trigonal TiSiO4 (titanium orthosilicate) [P-3m1, #164]
functional: r2SCAN
conventional cell volume: 241.3 Å³
number of atoms in the cell: 12
volume per atom: 20.11 Å³

monoclinic ZrTi3Si4 [Pm, #6]
functional: r2SCAN
conventional cell volume: 124.2 Å³
number of formula units Z: 1

tetragonal WCu5Al4 [P4/mmm, #123]
functional: r2SCAN
conventional cell volume: 129.4 Å³
number of atoms in the cell: 10

tetragonal Sr5Ga3 [I4/mcm, #140]
functional: r2SCAN
conventional cell volume: 1133 Å³
number of formula units Z: 4

tetragonal MnPdNi6 [P4/mmm, #123]
functional: PBEsol
conventional cell volume: 89.20 Å³
number of formula units Z: 1
volume per atom: 11.15 Å³

monoclinic Hf3VAlSi3 [Pm, #6]
functional: PBEsol
conventional cell volume: 130.0 Å³
number of atoms in the cell: 8

Ba2MgPtO6 [Fm-3m]
functional: r2SCAN
conventional cell volume (40 atoms): 529.6 Å³

tetragonal BaRhIrSn2 [P4/nmm, #129]
functional: SevenNet-0 (machine-learned potential)
conventional cell volume: 242.1 Å³
number of atoms in the cell: 10